r²SCAN run on rhombohedral Ta2GaC (R3m) finished: convex hull distance ΔE_hull = 0.0 meV per atom, cohesive energy of the solid = 7.17 eV atom⁻¹, Fermi-level density of states = 0.34 per eV per atom, Sommerfeld constant without mass enhancement = 3.20 mJ/(mol K²), theoretical density = 13.02 g/cc, formation energy per atom including spin-orbit coupling = -0.582 eV atom⁻¹; vs lab value: Ta2GaC (P63/mmc): density = 13.05 g/cm³ (theoretical density from lattice parameters)
r2SCAN+rVV10 run on tetragonal BaZnSb2 (I4/mmm) finished: convex hull distance ΔE_hull = 7 meV per atom, cohesive energy of the solid = 3.12 eV atom⁻¹, Fermi-level density of states = 0.13 per eV per atom, Sommerfeld constant without mass enhancement = 1.20 mJ/(mol K²), theoretical density = 6.23 g/cc, formation energy per atom including spin-orbit coupling = -0.751 eV atom⁻¹; vs lab value: density = 6.12 g/cm³ (SrZnBi2 type, single crystal, X-ray density, X-ray diffraction)